DFT results

r²SCAN+SOC predicts that boron on the zinc site in stannite-type ZnCu2GeS4 (1/4 substitution) (remark: doubtful: it includes the strain energy of another functional's geometry) has a substitution energy E_sub of 2.4 eV. r2SCAN meta-GGA gives Rh2SbO6 (space group #136) a Curie temperature of 89 K, a mean-field critical temperature of 154 K, a paramagnetic Curie temperature θp of 154 K and an energy width of the spin-wave spectrum of 394 meV. r2SCAN meta-GGA predicts that Ti2SrBaO6 (space group #107) has a hole Fröhlich polaron binding energy of 246 meV and a Fröhlich binding energy for electrons of 173 meV. PET-OMAD-S (machine-learned potential) predicts that AlCsSi (space group #187) has an incompressibility of 30 GPa. r²SCAN+rVV10 with HSE06 band edges predicts that an orthorhombic Pd7Se4(010) contact to monoclinic SrSiO3(100), fit 2 (remark: this method failed a lab check: a barrier's change between two metals on one substrate) has an n-type Schottky barrier of 3.04 eV and a p-type Schottky barrier of 3.41 eV. r²SCAN + SOC predicts that MnNi14Pt (space group Amm2) has a μ_orb of Mn (spins ∥ a) of 0.011 μB, a μ_orb of Pt (spins ∥ a) of 0.042 μB, a Mn orbital magnetic moment (spin quantization axis along c) of 0.011 μB and a Pt orbital magnetic moment (spin quantization axis along c) of 0.048 μB. r²SCAN with HSE06 band edges gives praseodymium on the indium site in ordered In0.75Al0.25P (space group #215) (Δμ at the growth limit of lowest defect ΔHf) a formation energy in the 0 charge state with the Fermi level at the valence band maximum of 1.96 eV and a formation energy in the -1 charge state with the Fermi level at the valence band maximum of 4.61 eV. r2SCAN meta-GGA predicts that Mg2Hg4S4TeSe (space group Cm) has an average electron effective mass of 0.09 m_0. r2SCAN meta-GGA predicts that GaCoGe2 (space group #166) has a net spin moment of 0.0 μB/atom. DFT-LDA predicts that bismuth on the tungsten site in hP12-WB2 (1/16 substitution) (remark: doubtful: it includes the strain energy of another functional's geometry) has a substitution energy E_sub of 7.6 eV. the RPA on formation and cohesion (on r²SCAN's orbitals) predicts that Ba2Sb (space group #139) has an E_f (RPA) of -1.04 eV per atom and an E_coh (RPA) of 3.15 eV per atom. HSE06 + SOC predicts that ZnBaGe (space group #194) has an intrinsic electrical conductivity divided by the relaxation time at room temperature of 51 ×10¹⁸ per Ω m s, an intrinsic electrical conductivity divided by the relaxation time at 600 K of 53 ×10¹⁸ per Ω m s and an intrinsic electrical conductivity divided by the relaxation time at 900 K of 56 ×10¹⁸ per Ω m s. r2SCAN meta-GGA gives the 121Sb Mössbauer spectrum of HfZrSbAs (space group P63mc) a chemical isomer shift of antimony with respect to InSb of 1.58 mm/s, a Sb quadrupole coupling constant of 1.44 mm/s, an electric field gradient Vzz at Sb of -3.28 ×10²¹ V/m² and a quadrupole asymmetry parameter for antimony of 0.00. r2SCAN meta-GGA gives InAg7F12 (space group #148) a ħω_p of 0.88 eV, a r.m.s. Fermi speed of 1.00 ×10⁵ m/s, a bulk resistivity × electron mean free path of 68.3 ×10⁻¹⁶ Ω m², a lowest plasma frequency ωp of 0.65 eV, a ħω_p (max) of 0.97 eV and a resistivity scaling figure of merit ρλ for the best axis of 57.4 ×10⁻¹⁶ Ω m². r2SCAN meta-GGA predicts that MgZr3 (space group P4/mmm) has a 4d-projected local density of states at the Fermi level per eV per zirconium atom of 0.97. r2SCAN meta-GGA predicts that HfZrIr4Zn2 (space group P4/mmm) has a quadrupole asymmetry parameter for hafnium of 0.00, an electric field gradient Vzz at Zr of 0.17 ×10²¹ V/m² and a quadrupole asymmetry parameter for zirconium of 0.00. r2SCAN meta-GGA predicts that magnesium occupying Ge or Si lattice sites at the interface of Si0.5Ge0.5 on (001)-oriented silicon (1.69·10¹⁴ at./cm²) (remark: the alloy is an ordered stand-in) has an interfacial segregation energy (Si bulk reference) of -0.49 eV, an E_seg (relative to bulk Si0.5Ge0.5) of 0.06 eV and a dopant energy difference (Si0.5Ge0.5 interior minus Si interior) of -0.55 eV. HSE06 hybrid DFT gives MgNa2Cl4(100) surface (space group #55) (outermost layer Cl, subsurface Cl and Na, from the bulk band edges) a surface ionization potential of 8.4 eV. r2SCAN meta-GGA predicts that Y3Pd2Au3 (space group P4/mmm) (remark: with spin-orbit coupling) has a decomposition energy ΔEd (compound minus competing phases) of 46 meV atom⁻¹. r2SCAN meta-GGA gives BaPdI4O12 (space group #1) (remark: signs depend on the cell's orientation) a second-order non-linear optical coefficient d14 of -0.99 pm/V, a second-order non-linear optical coefficient d31 of -0.88 pm/V, a second-order non-linear optical coefficient d22 of -0.73 pm/V and a second-order non-linear optical coefficient d16 of -0.21 pm/V. r2SCAN meta-GGA predicts that V migration by the interstitial mechanism in ZnS (space group F-43m) (zinc-blende, charge +2, unpaired electrons: 3) (remark: By the program's test, r2SCAN's top is a crossing of two electronic states, and not a smooth saddle) has a migration barrier for 3D diffusion of 1.64 eV. r2SCAN meta-GGA predicts that Hg2Rh4Mg3H (space group #139) has an E_form of -0.3 eV per atom. PET-OMat-S (machine-learned potential) predicts that Au3AgPd4Ti4 (space group #44) has an arithmetic mean of the Voigt and Reuss shear moduli of 46.43 GPa, a Hill-averaged Young's modulus of 126.3 GPa, a ν_VRH of 0.360, a polycrystalline longitudinal elastic wave velocity vl of 4.360 km/s, a S-wave velocity of the polycrystalline material of 2.040 km/s and an elastic-constant Debye temperature TD of 269.6 K. MEAM (force field) gives Mn (space group #166) ((0001)-plane biaxial strain: -1%) a strain energy Es of 1.818 meV atom⁻¹ and an average in-plane normal stress (+ tensile, − compressive) of -2.450 GPa.